ZnAt$_2$ in #122 | r2SCAN meta-GGA | conventional cell volume (12 atoms): 502.1 Å³ | volume per atom: 41.85 Å³
Ca2BN2I in R-3m | MS-B86bl | conventional cell volume (hexagonal axes): 380.0 Å³ | number of formula units Z: 3
MgNi$_2$In in #123 | DFT (PBEsol) | conventional cell volume (4 atoms): 56.88 Å³ | volume per atom: 14.22 Å³
CaNi$_2$Si$_2$ in #139 | DFT-LDA | conventional cell volume: 145.1 Å³ | number of formula units Z: 2
skutterudite CoAs3 in Im-3 | DFT (PBE) | conventional cell volume (32 atoms): 565.8 Å³
Ca$_2$Cu$_3$Al$_5$ in #72 | r2SCAN meta-GGA | conventional cell volume: 730.8 Å³ | number of formula units Z: 4
Mg$_{30}$ZnMnO$_{32}$ in #123 | r2SCAN+U | conventional cell volume (Z = 1): 599.7 Å³
Y4Co2Zn3 in P2/m | r2SCAN meta-GGA | conventional cell volume (9 atoms): 185.9 Å³ | volume per atom: 20.66 Å³
Pd$_4$Cu$_5$Ge in #2 | r2SCAN meta-GGA | conventional cell volume (10 atoms): 131.7 Å³
MnI$_2$ in #72 | r2SCAN+rVV10 | conventional cell volume (Z = 4): 464.4 Å³
Pd$_5$Ni in #189 | EAM (force field) | conventional cell volume (6 atoms): 86.07 Å³ | volume per atom: 14.35 Å³
rock-salt NbC in #225 | rev-vdW-DF2 | conventional cell volume (8 atoms): 89.52 Å³
MgAg$_5$ in #216 | r2SCAN-L | conventional cell volume: 461.2 Å³ | number of formula units Z: 4
ScCu$_4$In in #216 | r2SCAN meta-GGA | conventional cell volume (Z = 4): 346.3 Å³ | volume per atom: 14.43 Å³
TiMn4Al in F-43m | PET-OMat-S (machine-learned potential) | conventional cell volume: 296.7 Å³ | number of formula units Z: 4
K4Si3B3O12Cl in P-43n | r2SCAN+rVV10 | conventional cell volume (Z = 2): 638.9 Å³